First-principles data

DFT (PBE) run on Fe3Co4Pd5 (Pmmm) finished: cell volume = 158.5 Å³, number of atoms in the cell = 12, volume per atom = 13.21 Å³
PET-OMAD-S (machine-learned potential) run on rhombohedral MgAl intermetallic (R-3m, #166) finished: volume of the conventional unit cell (hexagonal axes, Z = 3) = 113.5 Å³
r2SCAN+rVV10 run on tetragonal RaHBr (P4/nmm, #129) finished: volume of the conventional unit cell (6 atoms) = 162.9 Å³
DFT (PBE) run on PbZnSeTe (R3m) finished: unit cell volume (hexagonal axes) = 355.6 Å³, number of formula units Z = 3
DFT (PBEsol) run on trigonal Ba3HfSn2O9 (barium hafnium tin oxide) (P-3m1, #164) finished: cell volume V (15 atoms) = 211.7 Å³
r2SCAN meta-GGA run on LiBeP (P4/nmm) finished: unit cell volume = 78.18 Å³, number of atoms in the cell = 6, volume per atom = 13.03 Å³
HSEsol run on triclinic Ca2V2O7 (calcium vanadium oxide) (P-1, #2) finished: unit cell volume = 282.0 Å³, number of formula units Z = 2, volume per atom = 12.82 Å³
r2SCAN meta-GGA run on monoclinic Si4CSnGe2 (Cm, #8) finished: cell volume = 312.6 Å³, number of atoms in the cell = 16
rev-vdW-DF2 run on orthorhombic NbMo2Al9 intermetallic (Fmmm, #69) finished: conventional cell volume = 735.5 Å³, number of formula units Z = 4
r2SCAN+rVV10 run on monoclinic CsCaHgBr5 (cesium calcium mercury bromide) (C2/c, #15) finished: unit cell volume = 1180 Å³, number of formula units Z = 4
r2SCAN+U+rVV10 run on rhombohedral CrI3 finished: unit cell volume (hexagonal axes) = 824.4 Å³, number of atoms in the cell = 24
r2SCAN+rVV10 run on monoclinic Ga2TiS5 (gallium titanium sulfide) (Pm, #6) finished: volume of the unit cell = 1646 Å³, number of formula units Z = 10
DFT (PBEsol) run on antiperovskite Sc3InN (Pm-3m, #221) finished: volume of the conventional unit cell = 86.09 Å³, number of atoms in the cell = 5
PET-OMat-S (machine-learned potential) run on rhombohedral NaSc3HgSbAs3 (R3m, #160) finished: unit-cell volume (hexagonal axes) = 785.1 Å³, number of formula units Z = 3, volume per atom = 29.08 Å³
r2SCAN meta-GGA run on tetragonal TaNbPd intermetallic (P4/nmm, #129) finished: conventional cell volume (6 atoms) = 101.5 Å³
DFT (PBEsol) run on orthorhombic Fe2PtCo intermetallic (Pmmm, #47) finished: conventional cell volume (4 atoms) = 49.04 Å³
BEEF-vdW run on orthorhombic Cu2CdGeSe2Te2 (Fmm2, #42) finished: volume of the conventional unit cell (32 atoms) = 878.4 Å³
DFT (PBEsol) run on orthorhombic MnZn3SeTe3 (Amm2, #38) finished: unit cell volume = 429.2 Å³, number of atoms in the cell = 16, volume per atom = 26.82 Å³
DFT (PBEsol) run on orthorhombic CsRbSnClI5 (Imm2, #44) finished: volume of the conventional unit cell = 739.3 Å³, number of formula units Z = 2
r2SCAN meta-GGA run on triclinic LiNi7O8 (lithium nickel oxide) (P-1, #2) finished: conventional cell volume = 141.4 Å³, number of atoms in the cell = 16
r2SCAN meta-GGA run on monoclinic Zn3MoO6 (zinc molybdenum oxide) (C2, #5) finished: volume of the unit cell = 230.8 Å³, number of formula units Z = 2
PET-OMat-S (machine-learned potential) run on orthorhombic Ca2NiPd intermetallic (Immm, #71) finished: cell volume (8 atoms) = 168.5 Å³
DFT (PBE) run on α-NiS finished: unit cell volume (4 atoms) = 53.51 Å³
DFT (PBE) run on rhombohedral Na2Ba2Te3 (sodium barium telluride) (R-3m, #166) finished: unit cell volume (hexagonal axes, Z = 3) = 822.1 Å³, volume per atom = 39.15 Å³